Simulation summary

compound, symmetry, case, theory, remark, result
CuNTi₂Zr, P4/mmm, -, DFT-r2SCAN, -, "optical dielectric constant (real part, 633 nm) 2.1; optical dielectric constant (imaginary part, 633 nm) 21"
BiCm₃Sn₄O₁₄, R3̄m, -, DFT-r2SCAN, -, ΔE_f -2.44 eV atom⁻¹
P21 HfZrO4(001) [ferroelectric hafnia (100)] on P41212 SiO2(001), -, -, r²SCAN+rVV10, -, minimum interfacial distance 1.63 Å; interface dipole barrier -0.44 eV
Ge₂LaMg₆, P4/mmm, -, DFT-r2SCAN, -, "optical dielectric constant (real part, 633 nm) -11; optical dielectric constant (imaginary part, 633 nm) 29"
BaMg5As4, P-3m1, -, DFT-r2SCAN, -, frequency of the most intense IR-active phonon 254 cm-1; absolute infrared intensity of the most intense band 1595 km/mol; summed IR intensity ΣI_IR 4043 km/mol; highest polar LO phonon frequency 303 cm-1
MgRu₂Te₅, Pmn2₁, -, r²SCAN+rVV10, -, net magnetization 0.00 μB/atom
GaNi₆Sn, P6̄m2, -, DFT-r2SCAN, -, calculated SOC-corrected band gap 0.00 eV
HfO₄Zn₂, C2/m, -, r²SCAN shifted to the HSE06 gap, -, "refractive index at 589 nm for light polarized at 36° to a 1.90; refractive index at 589 nm at 18° to the c axis 1.94; n (E ∥ b, λ = 589 nm) 1.96"
Ca₂Ga₂Rh₅Sb, P4/mbm, -, DFT-r2SCAN, -, perceptual lightness L* 78; CIE 1976 a* coordinate 2; CIE b* 11; chroma in the CIE L*a*b* colour space 11
Cr₂Ge₂Th, I4/mmm, "(001) surface plane, top layer Th, then Ge", DFT-r2SCAN, -, work function 2.72 eV
Co₂PSiY, I4mm, -, DFT-r2SCAN, -, imaginary part of the interband dielectric function at 3 eV 10; imaginary part of the interband dielectric function at 5 eV 8.2
LaMgPt, P-62m, -, DFT-r2SCAN, -, "plasma frequency anisotropy ω_p,mid/ω_p,max along the principal axes 0.72; flat-surface absorptance averaged over the solar spectrum 39 %; visible light transmittance of a film 10 nm thick 34 %; quasi-static Q_LSPR (−ε_1/ε_2) at 633 nm 0.46; power reflection coefficient at 633 nm 62 %; polarised reflectance contrast ΔR at 633 nm 2 points"
Fe3Sn7, Im-3m, "neutral C interstitial, 40-atom cell, Sn-rich", optB88-vdW, doubtful: it includes the strain energy of another functional's geometry, E_form 2.76 eV
AgO₂Sr, C2/m, -, r²SCAN+rVV10, -, ΔE_f -1.70 eV atom⁻¹
CaIrRhSi₂, I4̄m2, -, DFT-r2SCAN, -, shortest Ir–Si bond length 2.38 Å; shortest Rh–Si bond length 2.38 Å; shortest Ca–Si bond length 3.15 Å
GeSi11, Fmm2, "neutral Si vacancy (site 8 of 8), 36-atom cell", vdW-DF3-opt1, -, calculated energy separation between the highest filled and lowest empty states 0.000 eV